Calculated properties

When a film of tetragonal Cu2HgGeS4(110) on rock-salt MgO(100) is calculated with r²SCAN+rVV10 with HSE06 band edges, the valence band step from MgO to Cu2HgGeS4 is 1.09 eV and the conduction band step from MgO to Cu2HgGeS4 is -4.52 eV. We ran r²SCAN+rVV10 with HSE06 band edges on a film of cubic SiGe(110) on cubic TbNiSb(110) (remark: 4f levels left out) and found that its valence band step from TbNiSb to SiGe is 0.09 eV and its conduction band step from TbNiSb to SiGe is 0.65 eV. We ran r²SCAN+rVV10 with HSE06 band edges on Fm-3m Na2Te(110) on P63/mmc Mg3BN3(10-10) and found that its valence band step from Mg3BN3 to Na2Te is 0.0645 eV and its conduction band step from Mg3BN3 to Na2Te is 0.206 eV. When a film of β-PbF2(110) on SnSe(010) (Cmcm) is calculated with r²SCAN+rVV10 with HSE06 band edges, the valence band step from SnSe to PbF2 is -2.89 eV. When a film of cubic Dy2O3(110) on cubic InP(110) is calculated with r²SCAN+rVV10 with HSE06 band edges (remark: 4f levels left out), the valence band step from InP to Dy2O3 is -1.91 eV and the conduction band step from InP to Dy2O3 is 2.20 eV. When R-3c AlF3(01-12) on P42/mnm Bi2MgO6(100) is calculated with r²SCAN+rVV10 with HSE06 band edges, the valence band step from Bi2MgO6 to AlF3 is -1.92 eV and the conduction band step from Bi2MgO6 to AlF3 is 7.76 eV. When a film of trigonal BaSb2O6(10-12) on hexagonal GaN(11-20) is calculated with r²SCAN+rVV10 with HSE06 band edges, the valence band step from GaN to BaSb2O6 is -2.60 eV and the conduction band step from GaN to BaSb2O6 is -0.939 eV. We ran r²SCAN+rVV10 with HSE06 band edges on a film of cubic ZnGa2O4(110) on cubic GaSb(110) and found that its valence band step from GaSb to ZnGa2O4 is -3.79 eV and its conduction band step from GaSb to ZnGa2O4 is 0.01 eV. We ran r²SCAN+rVV10 with HSE06 band edges on a film of tetragonal Li2CN2(101) on SiO2(100) (I-42d) and found that its valence band step from SiO2 to Li2CN2 is 2.33 eV and its conduction band step from SiO2 to Li2CN2 is -0.578 eV. When a film of orthorhombic BaI2(001) on hexagonal MoSe2(0001) is calculated with r²SCAN+rVV10 with HSE06 band edges, the valence band step from MoSe2 to BaI2 is -0.287 eV and the conduction band step from MoSe2 to BaI2 is 2.21 eV. When Fddd BaAu2P4(011) on P-3m1 ZrSe2(0001) is calculated with r²SCAN+rVV10 with HSE06 band edges, the valence band step from ZrSe2 to BaAu2P4 is 0.440 eV and the conduction band step from ZrSe2 to BaAu2P4 is 0.361 eV. We ran r²SCAN+rVV10 with HSE06 band edges on a film of cubic Xe(110) on cubic ScPtSb(110) and found that its valence band step from ScPtSb to Xe is -5.02 eV and its conduction band step from ScPtSb to Xe is 1.17 eV.